Computed values

When trigonal KTlCaCl6 (P-31c, no. 163) is calculated with r2SCAN+rVV10, the Bader partial charge averaged over K sites is 0.88 e, the Bader partial charge averaged over Tl sites is 1.41 e, the Bader partial charge averaged over Ca sites is 1.60 e and the Bader partial charge averaged over Cl sites is -0.65 e. When rhombohedral Ti3Ru4Al (R-3m, no. 166) is calculated with r²SCAN, the Bader partial charge averaged over Ti sites is 1.45 e, the Bader partial charge averaged over Ru sites is -1.55 e and the Bader partial charge averaged over Al sites is 1.83 e.